Simulation summary

| crystal | symmetry | system | functional | remark | result |
|---|---|---|---|---|---|
| Mg3Ta2O8 | C2/c | at 600 K | r2SCAN meta-GGA | - | ω at 50% κph accumulation (100 nm grains) 60 1/cm; ω at 90% κph accumulation (100 nm grains) 298 1/cm |
| LaAlZrO5 | P-1, #2 | - | r2SCAN meta-GGA | - | ρ_calc 5.98 g/cc; formation energy ΔEcp relative to the most competing phases 68 meV/atom; E_coh per atom 7.02 eV atom⁻¹ |
| orthorhombic scandium(III) molybdate | - | Sc interstitial | r2SCAN with HSE06 band edges | further charges may be stable | PL band width W(300 K) for hole capture by the +2 state 0.78 eV |
| BiNiB3O7 | Aem2, #39 | - | r2SCAN+U | - | F_vib including zero-point energy at 50 K 104 meV/atom; F_vib including zero-point energy at 100 K 103 meV/atom; F_vib including zero-point energy at 200 K 98 meV/atom; F_vib including zero-point energy at 298 K 88 meV/atom; F_vib including zero-point energy at 600 K 28 meV/atom; F_vib including zero-point energy at 1000 K -101 meV/atom |
| SrAs2O6 | P-31m, #162 | - | r2SCAN+rVV10 | - | mean atomic volume 12 Å3/atom |
| Sr3B2S6 | C2/c | (001) surface, ending in S over Sr, from the bulk band edges | HSE06 hybrid DFT | - | surface electron affinity (EA) 2.0 eV |
| Ca5MnS6 | C2/m, #12 | - | r2SCAN meta-GGA | - | bulk/shear modulus ratio 1.53; longitudinal sound velocity 6.56 km/s; transverse sound velocity 3.88 km/s; average elastic wave velocity vm 4.29 km/s; Debye temperature 455 K; glass limit of κ_lat 1.0 W m-1 K-1 |
| pyrite-type GeN2 | - | - | DFT (PBEsol) | - | mean atomic volume 9 Å3/atom |